First-principles data

compound & symmetry & case & theory & remark & result \\
\hline
Ra2ZrSnO6 & Fm-3m & +1% biaxial strain in the (001) plane & PET-MAD-S 1.6 (machine-learned potential) & - & energy difference ΔE with respect to the unstrained lattice 2.647 meV atom⁻¹; mean in-plane stress σ$_{∥}$ (positive = tensile) 2.817 GPa \\
Hf3GeO8 & P-43m & - & r2SCAN & - & Hf 5d orbital occupancy per atom 1.6; VBM-referenced center of mass of the occupied Hf 5d partial DOS -3.35 eV; Ge 4s orbital occupancy per atom 0.6; VBM-referenced center of mass of the occupied Ge 4s partial DOS -7.21 eV; Ge 4p orbital occupancy per atom 0.9; VBM-referenced center of mass of the occupied Ge 4p partial DOS -4.50 eV \\
Ni2AuSn2 & P3m1 & at 3 GPa & revTPSS & - & calculated VBM–CBM gap 0.00 eV \\
SrPb$_{2}$PuO$_{6}$ & C2/m & - & HSE06 & - & calculated VBM–CBM gap 2.66 eV \\
YPt$_{2}$Al$_{2}$ & I4/mmm & - & r2SCAN & - & ρλ along the worst axis 16.3 ×10⁻¹⁶ Ω m² \\
Tl2UCl5F & Cm & - & r2SCAN+rVV10 & - & spin splitting between the valence band edges 2.08 eV; spin splitting between the conduction band edges 0.65 eV \\
La$_{2}$Mn$_{3}$ZnGe$_{4}$ & P-4m2 & - & r2SCAN & - & bulk modulus K 80 GPa \\
Sr3MgSi2O8 & C2/c & - & r2SCAN + spin-orbit coupling & - & magnitude of the valence-band spin splitting 0.00 meV; valence-band linear Rashba/Dresselhaus spin-splitting coefficient 0.00 eV Å; SOC-induced conduction-band spin splitting 0.00 meV; linear spin-splitting coefficient of the conduction band 0.00 eV Å \\
C$_{14}$H$_{16}$N$_{2}$O$_{6}$ & P-1 & at a pressure of 4 GPa & HSE06+D3(BJ) & - & calculated VBM–CBM gap 2.25 eV \\
Ca$_{3}$Sc$_{2}$HfAs$_{6}$ & C2/m & - & r2SCAN & - & Hf–As nearest-neighbor distance 2.72 Å; Sc–As nearest-neighbor distance 2.76 Å; Ca–As nearest-neighbor distance 2.96 Å \\
Cs$_{4}$Sr$_{3}$Br$_{10}$ & I4/mmm & - & HSE06 & - & calculated VBM–CBM gap 5.43 eV \\
HgIn4As4Se & R3m & (11-20) surface, 4.3 Å film & r2SCAN & - & CBM depth below vacuum 3.57 eV \\
PtPd4Ag3Au & Imm2 & - & SOGGA11 & - & mean density of states in a window of roughly ±0.2 eV centred on E$_{F}$ 0.568 states/eV per atom \\
CdAs2 & Pna21 & at 600 K & r2SCAN+rVV10 & - & median mean free path of heat-carrying phonons 75 nm; median phonon group velocity (heat-carrying modes) 1.9 km/s; median relaxation time of heat-carrying phonons 34 ps \\
Ge4 S1 Se1 Te2 & Pm & - & LDA & without LO-TO splitting & ω$_{max}$(Γ) 299 1/cm \\
Nb$_{3}$Au (100) [Pm-3n] grown on Sr$_{2}$Sn (100) [Pnma] & - & - & r2SCAN+rVV10 & - & minimum interfacial distance 2.76 Å; interface dipole Δ 2.79 eV \\
Sr$_{5}$MgO$_{6}$ & C2/m & - & rigid-ion Morse (force field) & - & lowest optical phonon frequency at Γ (imaginary shown as negative) -53.79 1/cm \\
Hf$_{2}$TiCN$_{2}$ & I4/mmm & in the unit cell of Hf$_{2}$ZrCN$_{2}$ & PBEsol & - & basal-plane ρ$_{e}$-ph at room temperature 15.42 μΩ-cm; e-ph resistivity at room temperature (I ∥ c) 37.86 μΩ-cm; dimensionless electron–phonon coupling λ$_{el}$-ph 0.516; electron mean free path at room temperature 5.681 nm \\
Sr$_{2}$PtGe (103) & P2$_{1}$/m & terminated by Sr$_{0.5}$Pt$_{0.5}$Ge$_{0.5}$ (out of Sr$_{2}$PtGe), with Sr$_{1.5}$Pt$_{0.5}$Ge$_{0.5}$ (out of Sr$_{2}$PtGe) and Sr$_{2}$PtGe beneath & r2SCAN & - & shift of the outer Sr atoms toward the vacuum, relative to the slab midplane -0.07 Å; shift of the outer Ge atoms toward the vacuum, relative to the slab midplane 0.28 Å; shift of the outer Pt atoms toward the vacuum, relative to the slab midplane -0.17 Å \\
CuBO$_{3}$ & R-3c & - & r2SCAN+U & - & maximum local magnetic moment 0.99 μB; saturation magnetization 0.00 T; ferromagnetic stabilization energy relative to the lowest competing magnetic order -143 meV per magnetic atom \\
Cs$_{2}$AgAmCl$_{6}$ & Fm-3m & - & r2SCAN+rVV10 & - & heat of formation -2.08 eV per atom \\
Na$_{3}$ReO$_{4}$ & I-42m & - & PBEsol & doubtful & harmonic mean of the directional hole effective masses 5.519 m₀ \\
Sc$_{3}$HfN$_{4}$ & Cmmm & - & HSE06 & - & bulk modulus K 233 GPa \\
Sr2AgN & R-3m & - & r2SCAN+rVV10 & - & ΔE$_{hull}$ 64 meV atom⁻¹; cohesive energy E$_{c}$ 3.46 eV per atom; crystallographic density D$_{x}$ 5.04 g cm⁻³ \\
Bi3InSe6 & Cmc21 & (100) surface, 11.5 Å film & r2SCAN & - & valence band maximum below the vacuum level 5.36 eV \\
Ti$_{8}$AlC$_{4}$ & I4/m & - & r2SCAN & - & u$_{rms}$ of Ti along c at 298 K 0.059 Å; √⟨u_⊥c²⟩ of Ti at 298 K 0.064 Å; u$_{rms}$ of Al along c at 298 K 0.084 Å; √⟨u_⊥c²⟩ of Al at 298 K 0.089 Å; u$_{rms}$ of C along c at 298 K 0.061 Å; √⟨u_⊥c²⟩ of C at 298 K 0.068 Å \\
Pb$_{2}$SnBr$_{6}$ & R-3m & at a pressure of 3 GPa & rVV10 & - & lowest optical phonon frequency at Γ (imaginary shown as negative) 26.91 1/cm \\
NaMnRhSe$_{3}$ & Cmcm & - & r2SCAN & - & heat of formation -0.79 eV per atom \\
Rb$_{4}$PtP$_{2}$ & R-3m & - & r2SCAN+rVV10 & - & calculated VBM–CBM gap 0.50 eV \\
Pd$_{2}$Au & Immm & - & r2SCAN & - & heat of formation -0.06 eV per atom \\
LaPd4GaAl2 & R-3m & - & r2SCAN & - & Ga 4s orbital occupancy per atom 1.1; centroid of the occupied Ga 4s PDOS (E$_{F}$ = 0) -7.68 eV; Ga 4p orbital occupancy per atom 2.2; centroid of the occupied Ga 4p PDOS (E$_{F}$ = 0) -4.61 eV; Al 3p orbital occupancy per atom 2.1; centroid of the occupied Al 3p PDOS (E$_{F}$ = 0) -3.27 eV \\
Al7BN8 & Cm & interstitial Al, in the growth that favours it most & r2SCAN with HSE06 band edges & - & ΔH$_{f}$ (E$_{F}$ = E$_{VBM}$ + E$_{g}$/2) 2.25 eV \\